{"compound": "orthorhombic La₂GeO₂S₃", "space_group": "Pnma, no. 62", "method": "hybrid DFT (HSE06)", "calculated minimum vertical gap between the valence and conduction bands [eV]": 3.74, "calculated band-gap energy (incl. SOC) [eV]": 3.46}
{"compound": "TlAl(BO3)2", "space_group": "R-3", "method": "hybrid DFT (HSE06)", "calculated minimum vertical gap between the valence and conduction bands [eV]": 4.29, "calculated band-gap energy (incl. SOC) [eV]": 4.02, "calculated direct band gap with SOC [eV]": 4.30}
{"compound": "monoclinic MgAl₂SiN₄", "space_group": "Pc, no. 7", "method": "hybrid DFT (HSE06)", "calculated minimum vertical gap between the valence and conduction bands [eV]": 5.50, "calculated density [g/cm³]": 3.22}
{"compound": "tetragonal RaSrTi₂O₆", "space_group": "I4mm, no. 107", "method": "hybrid DFT (HSE06)", "calculated minimum vertical gap between the valence and conduction bands [eV]": 3.36}